Simulation summary

[r2SCAN+D3(BJ)] HfNb6C2N5 (space group Imm2), at 16 GPa: volume per atom = 10.4 Å3/atom
[r2SCAN with HSE06 band edges] rock-salt quicklime, magnesium atom occupying a calcium lattice site, in the growth that favours it most: ΔEf(q = +2) with the Fermi energy at the VBM = 1.25 eV, ΔEf(q = 0) with the Fermi energy at the VBM = 0.73 eV
[DFT (PBEsol)] RhPt2Al4 (space group R-3m), (0001) surface, 13.7 Å film (remark: doubtful): electron work function = 4.22 eV
[r2SCAN+rVV10 with HSE06 band edges] trigonal CaSb₂O₆(10-12) covered by tetragonal Cu₂WS₄(001): valence band discontinuity ΔEv (positive if higher in Cu₂WS₄) = 1.75 eV, conduction band discontinuity ΔEc (positive if higher in Cu₂WS₄) = -0.75 eV
[MACE-MPA-0 (machine-learned potential)] SrCo₃B (space group Imma, no. 74) (remark: without LO-TO splitting): ω_max(Γ) = 562 1/cm
[r2SCAN meta-GGA] Ti₃Ni₄Bi₂Sb₂ (space group I-42m, no. 121), at 300 K: cubic anharmonic force as a percentage of the harmonic force at classical thermal displacements = 15, % of heat-carrying phonon scattering from 4ph processes = 3, percentage of κ_lat carried by phonon coherences = 1
[a learned potential] CaCuPt₂O₆ (space group Cmmm, no. 65), pair: Ca Cu: lowest energy to swap two atoms with a machine-learned force field (MLFF-optimized cells, not reoptimized by DFT) = 2.03 eV, lowest alternative site-ordering energy with the crystal as zero, by MLIP on cells optimised with the MLIP and not DFT (smallest cells, or any cell when clearly below zero) = 150 meV atom⁻¹
[r2SCAN meta-GGA] Ba₂Sr₂Y₂Cu₆O₁₃ (space group Fmm2, no. 42), at 300 K: lattice thermal conductivity along the a axis = 2.6 W m-1 K-1, lattice thermal conductivity along the b axis = 2.6 W m-1 K-1, κ_lat (c axis) = 1.1 W m-1 K-1
[r2SCAN meta-GGA] HfSnMoO6 (space group P42nm) (remark: has imaginary modes; without LO-TO splitting): ω_max(Γ) = 770 1/cm
[r2SCAN+U+rVV10] Cr₃SeBr₇ (space group P3m1, no. 156): mean local plus induced spin moment per Cr atom = 3 Bohr magnetons
[r2SCAN meta-GGA] VPd₆Tl (space group Fm-3m, no. 225): maximum atomic magnetic moment μ_max = 2.03 Bohr magnetons, volume magnetization μ0M = 0.17 T, Fermi-level spin polarization magnitude = 34 %, ferromagnetic stabilization energy relative to the lowest competing magnetic order = 10 meV per magnetic atom
[DFT-LDA] Rb₂KTeH (space group P4/mmm, no. 123), neutral tellurium monovacancy, 40-atom cell, from the pure elements (remark: doubtful: it includes the strain energy of another functional's geometry): formation energy = 3.85 eV
[r2SCAN+D4] Cd2Zn3STe4 (space group Cm), neutral H interstitial, 40-atom cell, from the pure elements: formation energy = 1.14 eV
[r2SCAN meta-GGA] zircon-type hafnium orthosilicate, fluorine atom occupying an oxygen lattice site paired with an interstitial hydrogen atom (remark: the host may rearrange around F_O–H_i(-2)): (0/-2) defect level above the top of the valence band = 5.48 eV
[r2SCAN+rVV10] rhombohedral Al₂O₃(01-12) on SiO₂(001) [I-42d]: shortest nearest-neighbor distance across the interface = 1.68 angstrom, interface dipole (ID) = -2.17 eV
[DFT (PBEsol)] YNi₂CuZn₂ (space group Cmmm, no. 65): calculated density = 7.70 g/cm³, ΔE vs. competing phases = -4 meV atom⁻¹, Fermi-level density of states = 0.50 per eV per atom
[r2SCAN meta-GGA] ZrPd4Al3 (space group R-3m): real part of the dielectric function at 633 nm = -4.2, imaginary part of the relative permittivity at 633 nm = 9.6
[r2SCAN meta-GGA] V₂Cr₃Ge (space group P6₃/mmc, no. 194): real part of the dielectric function at 633 nm = 3.0, imaginary part of the relative permittivity at 633 nm = 33
[r2SCAN meta-GGA] Sc₄InC₂As (space group P-6m2, no. 187): density of states at the Fermi energy = 0.33 per eV per atom
[r2SCAN meta-GGA] LiSr₂Pt₂Al (space group Ibam, no. 72): perceptual lightness L* = 81, CIE a* = -4, CIE 1976 b* coordinate = 20, chroma C* = 20
[r2SCAN meta-GGA] SrAcON (space group P4/mmm, no. 123): volume per atom = 19.4 Å3/atom
[DD-RSH-CAM] CsTbZnSe₃ (space group Cmcm, no. 63), cesium monovacancy (remark: further charges may be stable; 4f levels left out): (0/-1) defect level above the top of the valence band = 0.34 eV, (0/-1) defect level below the bottom of the conduction band = 3.24 eV
[r2SCAN+SOC] W₂MoSiC₄ (space group P3m1, no. 156): volume per atom = 12.1 Å3/atom
[r2SCAN+rVV10] BaAgScTe₃ (space group P2₁/m, no. 11), at 300 K: κ-weighted median phonon group velocity for transport along the most conductive direction = 1.3 km s⁻¹, median lifetime of heat-carrying phonons along the direction of highest thermal conductivity = 10 ps
[TASK] Rb₃Sb₂Br₉ (space group P-3m1, no. 164), on the r2SCAN+rVV10 structure: calculated Eg = 2.53 eV; vs observed: optical gap 2.48 eV
[r2SCAN+rVV10] MgSe₂ (space group P6₃/mmc, no. 194): effective mass of holes in the a–b plane = 0.87 m₀, mh* (∥ c) = 0.55 m₀
[r2SCAN meta-GGA] AlSi₃₁O₆₄ (space group C2, no. 5): formation energy per atom = -2.98 eV/atom
[SOGGA] (100)-oriented BaMn₂Ge₂ surface (space group I4/mmm, no. 139), 6.0 Å film: calculated Eg = 0.00 eV
[r2SCAN+rVV10] MgZnTe2 (space group R3m): lattice vibrational free energy at 50 K = 26 meV atom⁻¹, lattice vibrational free energy at 100 K = 19 meV atom⁻¹, lattice vibrational free energy at 200 K = -5 meV atom⁻¹, lattice vibrational free energy at 298 K = -41 meV atom⁻¹, lattice vibrational free energy at 600 K = -194 meV atom⁻¹, lattice vibrational free energy at 1000 K = -457 meV atom⁻¹
[r2SCAN+U] Ca₂Ni₃O₈ (space group C2/m, no. 12), at 300 K: phonon frequency below which 50% of the heat is carried = 87 1/cm, phonon frequency below which 90% of the heat is carried = 220 1/cm
[r2SCAN+rVV10] BaRhBi (space group C2/m, no. 12): number of 5p electrons per barium atom in filled states = 6.0, centre of gravity of the occupied Ba 5p states with respect to the Fermi energy = -13.77 eV, number of 4d electrons per rhodium atom in filled states = 8.7, centre of gravity of the occupied Rh 4d states with respect to the Fermi energy = -1.99 eV, number of 6s electrons per bismuth atom in filled states = 1.8, centre of gravity of the occupied Bi 6s states with respect to the Fermi energy = -10.98 eV
[r2SCAN+rVV10] Rb3AgCu2Br8 (space group P-3m1): volume per atom = 31.5 Å3/atom